compound	space group	case	theory	remark	result
HgZnTe2	Cm	electrons	r²SCAN + SOC	The undoped crystal's own electrons and holes change the coefficient by 10 μV/K or more up to 10¹⁸ per cm³ at 900 K, and the second set's often at heavier doping and lower temperature too. Those values hang on the gap, and on giving electrons and holes the same relaxation time. r2SCAN usually makes a gap too narrow. HSE06 gives these bands a gap of 0.72 eV	thermoelectric power at 600 K and a carrier density of 1e+18 cm⁻³ -202 μV/K; thermoelectric power at 600 K and a carrier density of 1e+19 cm⁻³ -84 μV/K
Ca2AgSi3	Fmmm	holes	r²SCAN + SOC	The undoped crystal's own electrons and holes change the coefficient by 10 μV/K or more up to 10²¹ per cm³ at 300 K, up to 10²¹ at 600 K and up to 10²¹ at 900 K, and the second set's often at heavier doping and lower temperature too. Those values, of which some even have their sign reversed, hang on the overlap, and on giving electrons and holes the same relaxation time. r2SCAN can close a real gap. HSE06 gives these bands no gap	thermoelectric power at 600 K and a carrier density of 1e+18 cm⁻³ -10 μV/K; thermoelectric power at 600 K and a carrier density of 1e+19 cm⁻³ -10 μV/K; thermoelectric power at 600 K and a carrier density of 1e+20 cm⁻³ -9 μV/K; thermoelectric power at 600 K and a carrier density of 1e+21 cm⁻³ 1 μV/K
CsPO3	No. 62	conduction electrons	r²SCAN + SOC	-	thermoelectric power at 600 K and a carrier density of 1e+18 cm⁻³ -490 μV/K; thermoelectric power at 600 K and a carrier density of 1e+19 cm⁻³ -294 μV/K; thermoelectric power at 600 K and a carrier density of 1e+20 cm⁻³ -122 μV/K
CaGeF6	Fm-3m	electrons	HSE06 + SOC	-	thermoelectric power at 600 K and a carrier density of 1e+18 cm⁻³ -527 μV/K; thermoelectric power at 600 K and a carrier density of 1e+19 cm⁻³ -330 μV/K; thermoelectric power at 600 K and a carrier density of 1e+20 cm⁻³ -149 μV/K; thermoelectric power at 600 K and a carrier density of 1e+21 cm⁻³ -40 μV/K
KPb2Br5	I4/mcm	electrons	r²SCAN + SOC	-	thermoelectric power at 600 K and a carrier density of 1e+18 cm⁻³ -606 μV/K; thermoelectric power at 600 K and a carrier density of 1e+19 cm⁻³ -409 μV/K; thermoelectric power at 600 K and a carrier density of 1e+20 cm⁻³ -217 μV/K; thermoelectric power at 600 K and a carrier density of 1e+21 cm⁻³ -78 μV/K
MgTa2O6	No. 150	hole carriers	HSE06 + SOC	-	thermoelectric power at 600 K and a carrier density of 1e+18 cm⁻³ 832 μV/K; thermoelectric power at 600 K and a carrier density of 1e+19 cm⁻³ 633 μV/K; thermoelectric power at 600 K and a carrier density of 1e+20 cm⁻³ 435 μV/K; thermoelectric power at 600 K and a carrier density of 1e+21 cm⁻³ 236 μV/K
tetradymite (Bi2Te2S)	No. 166	hole carriers	r²SCAN + SOC	The undoped crystal's own electrons and holes change the coefficient by 10 μV/K or more up to 10¹⁸ per cm³ at 300 K, up to 10¹⁹ at 600 K and up to 10²⁰ at 900 K, and the second set's often at heavier doping and lower temperature too. Those values, of which some even have their sign reversed, hang on the gap, and on giving electrons and holes the same relaxation time. r2SCAN usually makes a gap too narrow. HSE06 gives these bands a gap of 0.18 eV	thermoelectric power at 600 K and a carrier density of 1e+19 cm⁻³ 227 μV/K; thermoelectric power at 600 K and a carrier density of 1e+20 cm⁻³ 213 μV/K; thermoelectric power at 600 K and a carrier density of 1e+21 cm⁻³ 86 μV/K
SrIn2Se2S2	No. 66	conduction electrons	HSE06 + SOC	-	thermoelectric power at 600 K and a carrier density of 1e+18 cm⁻³ -486 μV/K; thermoelectric power at 600 K and a carrier density of 1e+19 cm⁻³ -300 μV/K; thermoelectric power at 600 K and a carrier density of 1e+20 cm⁻³ -171 μV/K; thermoelectric power at 600 K and a carrier density of 1e+21 cm⁻³ -58 μV/K